First-principles data

With r2SCAN, we obtain for ordered PdIn0.5Al0.5 (space group P21, #4) a reflectivity for light of wavelength 450 nm of 55 %, a reflectivity for light of wavelength 550 nm of 54 %, a reflectivity for light of wavelength 633 nm of 54 % and a reflectivity for light of wavelength 650 nm of 55 %.